Computed values

EuZn2Sb2 (space group P-3m1) by DFT (PBEsol) → M_tot 6.93 μB per formula unit
Ba3Ge (space group Cmcm) by r2SCAN+rVV10 → net magnetic moment 0.00 μB/formula unit